Calculated properties

TaPt2/3C-SiC(001) was studied in r2SCAN with HSE06 band edges (remark: this method failed its lab check), where its electron barrier equals 0.58 eV and its hole barrier equals 1.65 eV.
Within r2SCAN+rVV10 with HSE06 band edges, HfSi(210)/GeAsSe(001) (remark: this method failed a lab check: a barrier's change between two metals on one substrate) is found to have an electron barrier of 1.25 eV and a hole barrier of 1.02 eV.
Within r2SCAN with HSE06 band edges, ScSb/GaSb(110) (remark: this method failed its lab check) is found to have an electron barrier of 0.39 eV and a hole barrier of 0.14 eV.
Within r2SCAN+rVV10 with HSE06 band edges, monolayer HfSe2 on a Sn(100) electrode (remark: this method failed a lab check: a barrier's change between two contacts, against spectra) is found to have an electron barrier of 0.231 eV and a hole barrier of 0.905 eV.
Within r2SCAN with HSE06 band edges, RuB2 on AlSb(001) (remark: this method failed its lab check) is found to have an electron barrier of 0.92 eV and a hole barrier of 0.65 eV.
Within r2SCAN+rVV10 with HSE06 band edges, Sn(100)/Ti-terminated PbTiO3(100) (tetragonal perovskite structure) is found to have an electron barrier of 0.83 eV.
Ca/AlP(110) was studied in r2SCAN with HSE06 band edges (remark: this method failed a lab check: a barrier's change between two contacts on one III–V crystal; this method failed a lab check: a barrier's change between two nitrides or other such compounds on Si or Ge), where its electron barrier equals 0.468 eV and its hole barrier equals 1.79 eV.
Within r2SCAN with HSE06 band edges, Pt on AlP(001) (remark: this method failed a lab check: a barrier's change between two contacts on one III–V crystal; this method failed a lab check: a barrier's change between two nitrides or other such compounds on Si or Ge) is found to have an electron barrier of 0.96 eV and a hole barrier of 1.30 eV.
Rh(001)/ZnGa2O4(001) (spinel structure) was studied in r2SCAN+rVV10 with HSE06 band edges, where its electron barrier equals 1.49 eV.
Within r2SCAN+rVV10 with HSE06 band edges, monolayer WS2 on a W(100) electrode (remark: this method failed a lab check: a barrier's change between two contacts, against spectra) is found to have an electron barrier of 0.759 eV and a hole barrier of 1.307 eV.
Within r2SCAN+rVV10 with HSE06 band edges, Nb5Se4(100)/KBr(100) (remark: this method failed a lab check: a barrier's change between two metals on one substrate) is found to have an electron barrier of 1.81 eV and a hole barrier of 3.71 eV.
K(100)/LiOH(001) was studied in r2SCAN+rVV10 with HSE06 band edges (remark: this method failed a lab check: a barrier's change between two metals on one substrate), where its electron barrier equals 0.949 eV and its hole barrier equals 5.24 eV.
LaPd5 on ZnO(0001) was studied in r2SCAN with HSE06 band edges (remark: this method failed its lab check), where its electron barrier equals -1.46 eV and its hole barrier equals 3.96 eV.
Within r2SCAN+rVV10 with HSE06 band edges, monolayer WSe2 on a Ti(10-10) electrode (remark: the sheet didn't stay whole; this method failed a lab check: a barrier's change between two contacts, against spectra) is found to have an electron barrier of 0.873 eV and a hole barrier of 0.876 eV.
Lu3Si5/InGaAs2(110) was studied in r2SCAN with HSE06 band edges (remark: this method failed a lab check: a barrier's change between two contacts on one III–V crystal; this method failed a lab check: a barrier's change between two nitrides or other such compounds on Si or Ge), where its electron barrier equals -0.64 eV and its hole barrier equals 1.16 eV.
Im-3m Na(110) on P2/c GdTaO4(11-1), fit 4 was studied in r2SCAN+rVV10 with HSE06 band edges (remark: this method failed a lab check: a barrier's change between two metals on one substrate; 4f levels left out), where its electron barrier equals 0.551 eV and its hole barrier equals 5.05 eV.
the 3C-SiC–Ho0.9Ga0.1O1.5 interface was studied in r2SCAN with hybrid band edges (remark: a learned potential made the glass; this method failed its lab check; 4f levels left out), where its electron barrier equals 2.491 eV and its hole barrier equals 0.804 eV.
Within r2SCAN with hybrid band edges, amorphous Ta0.6Al0.4O1.8N0.2 on GaN (remark: a learned potential made the glass; this method failed a lab check: barrier for electrons) is found to have an electron barrier of 1.331 eV.
Within r2SCAN+rVV10 with HSE06 band edges, Pt(100)/InP(100), lattice match 3 (remark: this method failed a lab check: a barrier's change between two metals on one substrate) is found to have an electron barrier of 0.704 eV and a hole barrier of 0.678 eV. When Pt on InP is measured, the Schottky barrier for electrons is 0.54 eV ((110) face, 300 K, n-type, chemically etched surface, C-V) and the Schottky barrier for holes is 0.72 eV (in air).
Within r2SCAN+rVV10 with HSE06 band edges, Ir(111)/CaGe2O5(010) (remark: this method failed a lab check: a barrier's change between two metals on one substrate) is found to have an electron barrier of 0.784 eV and a hole barrier of 3.89 eV.
TaB2(0001)/4H SiC(0001)A was studied in r2SCAN+rVV10 with HSE06 band edges (remark: this method failed a lab check: a barrier's change between two metals on one substrate), where its electron barrier equals 1.62 eV and its hole barrier equals 1.52 eV.
monolayer MoSe2 on Pb(100) was studied in r2SCAN+rVV10 with HSE06 band edges (remark: this method failed a lab check: a barrier's change between two contacts, against spectra), where its electron barrier equals 0.512 eV and its hole barrier equals 1.29 eV.
Within r2SCAN+rVV10 with HSE06 band edges, WC(10-10)/CoAl2O4(100) (remark: this method failed a lab check: a barrier's change between two metals on one substrate) is found to have an electron barrier of 2.58 eV and a hole barrier of 2.51 eV.
Within r2SCAN with HSE06 band edges, TiSi2/β-Ga2O3(100) (remark: this method failed its lab check) is found to have an electron barrier of 0.01 eV and a hole barrier of 4.18 eV.
Ru(0001)/GeO2(0001) (quartz structure) was studied in r2SCAN+rVV10 with HSE06 band edges, where its electron barrier equals 1.75 eV.
Within r2SCAN+rVV10 with HSE06 band edges, Cu(111)/La2SiO5(−101) (X1 oxyorthosilicate structure) is found to have an electron barrier of 2.88 eV.
Within r2SCAN with HSE06 band edges, YSi on Si(111), with segregated Ge (remark: this method failed its lab check) is found to have an electron barrier of 0.45 eV and a hole barrier of 0.67 eV.
Within r2SCAN+rVV10 with HSE06 band edges, Au(111)/BaSO4(001) (baryte structure) is found to have an electron barrier of 4.84 eV.
Al(111)/As2Se3(010) was studied in r2SCAN+rVV10 with HSE06 band edges (remark: this method failed a lab check: a barrier's change between two metals on one substrate), where its electron barrier equals 0.90 eV and its hole barrier equals 1.07 eV.
W2C(101)/Ge2Sb2Te5(0001) was studied in r2SCAN+rVV10 with HSE06 band edges (remark: this method failed a lab check: a barrier's change between two metals on one substrate), where its electron barrier equals 0.359 eV and its hole barrier equals -0.0261 eV.
Within r2SCAN+rVV10 with HSE06 band edges, Rh(001)/Ta3N5(110) (pseudobrookite structure) is found to have an electron barrier of 0.74 eV.
Within r2SCAN with HSE06 band edges, Zr2Cu/InAlAs2(001) (remark: this method failed its lab check) is found to have an electron barrier of 0.42 eV and a hole barrier of 0.94 eV.